{"formula": "trigonal Ba3 Bi2 Fe1 O9", "sg": "P3̄m1", "xc": "MGGAC", "N(E) within ~0.4 eV of E_F [states/eV per atom]": 0.071, "spin polarisation in the vicinity of the Fermi level [%]": -40.32, "max. atomic spin moment m_s [μ_B]": 4.054}